junction between PbSnO3 and CaSnO3 grown on GdScO3(001) by a dielectric-dependent hybrid + spin-orbit coupling (remark: this method failed a lab check: barrier for electrons) => electron barrier from the first layer into the second 0.519 eV
Zn0.875Mg0.125Te/AlAs0.3125Sb0.6875 on GaSb(110) by HSE06 + spin-orbit coupling (remark: this method failed a lab check: barrier for electrons) => electron barrier from the first layer into the second -0.136 eV
junction between Ga0.4375Al0.5625As and In0.25Al0.75As0.3125P0.6875 grown on GaAs(110) by HSE06 + spin-orbit coupling => electron barrier from the first layer into the second -0.252 eV, hole barrier from the first layer into the second 0.379 eV, calculated first layer's gap 1.943 eV, calculated second layer's gap 2.070 eV
junction between Al0.6875In0.3125P and AlP0.625As0.375 grown on GaAs(001) by HSE06 + spin-orbit coupling => electron barrier from the first layer into the second -0.138 eV, hole barrier from the first layer into the second -0.0532 eV, calculated first layer's gap 2.09 eV, calculated second layer's gap 1.90 eV
junction between In0.5Al0.5As0.875P0.125 and In0.6875Ga0.3125As0.8125P0.1875 grown on InP(001) by HSE06 + spin-orbit coupling => electron barrier from the first layer into the second -0.584 eV, hole barrier from the first layer into the second -0.261 eV, calculated first layer's gap 1.506 eV, calculated second layer's gap 0.660 eV
junction between β-AlGa0.75In0.25O3 and β-AlGaO3 grown on β-AlGa0.75In0.25O3(010) by a dielectric-dependent hybrid + spin-orbit coupling => electron barrier from the first layer into the second 0.480 eV, calculated first layer's gap 5.796 eV, calculated second layer's gap 6.210 eV
junction between SrGe0.25Sn0.75O3 and Sr0.5Pb0.5Sn0.75Ge0.25O3 grown on SrTiO3(001) by a dielectric-dependent hybrid + spin-orbit coupling (remark: this method failed a lab check: barrier for electrons) => electron barrier from the first layer into the second -0.0697 eV
GaSb/In0.5625Ga0.4375As0.25Sb0.75 on GaSb(001) by HSE06 + spin-orbit coupling => electron barrier from the first layer into the second -0.389 eV, hole barrier from the first layer into the second 0.000 eV, calculated first layer's gap 0.589 eV, calculated second layer's gap 0.200 eV
junction between AlSb and Ga0.5625Al0.4375Sb grown on Al0.1875Ga0.8125Sb(001) by HSE06 + spin-orbit coupling => electron barrier from the first layer into the second -0.0975 eV, hole barrier from the first layer into the second -0.253 eV, calculated first layer's gap 1.47 eV, calculated second layer's gap 1.12 eV
junction between In0.625Al0.375As0.5P0.5 and In0.875Al0.125As0.375P0.625 grown on InP(001) by HSE06 + spin-orbit coupling => electron barrier from the first layer into the second -0.287 eV, hole barrier from the first layer into the second -0.073 eV, calculated first layer's gap 1.581 eV, calculated second layer's gap 1.221 eV
junction between KTaO3 and LaSc0.25Ga0.75O3 grown on AgNbO3(001) by a dielectric-dependent hybrid + spin-orbit coupling (remark: this method failed a lab check: barrier for electrons) => electron barrier from the first layer into the second 2.77 eV
La0.5Y0.5ScO3/KTaO3 on KTaO3(001) by a dielectric-dependent hybrid + spin-orbit coupling (remark: this method failed a lab check: barrier for electrons) => electron barrier from the first layer into the second -2.585 eV
junction between In0.0625Al0.4375Ga0.5P and AlP0.5As0.5 grown on GaAs0.25P0.75(001) by HSE06 + spin-orbit coupling => electron barrier from the first layer into the second -0.239 eV, hole barrier from the first layer into the second -0.002 eV, calculated first layer's gap 2.184 eV, calculated second layer's gap 1.944 eV
junction between Ga0.8125Al0.1875As and Ga0.375Al0.625As grown on GaAs(001) by HSE06 + spin-orbit coupling => electron barrier from the first layer into the second 0.167 eV, hole barrier from the first layer into the second 0.254 eV, calculated first layer's gap 1.534 eV, calculated second layer's gap 1.955 eV
junction between Ge and GaP0.125As0.875 grown on GaAs(110) by HSE06 + spin-orbit coupling (remark: this method failed a lab check: barrier for electrons) => electron barrier from the first layer into the second 0.0578 eV
junction between KNb0.25Ta0.75O3 and Ca0.5Ba0.5HfO3 grown on KNb0.25Ta0.75O3(001) by a dielectric-dependent hybrid + spin-orbit coupling (remark: this method failed a lab check: barrier for electrons) => electron barrier from the first layer into the second 2.256 eV